{"compound": "PdNF(101) surface", "space_group": "P-1", "system": "top layer F, then Pd", "method": "r²SCAN+rVV10", "workfunction [eV]": 5.19}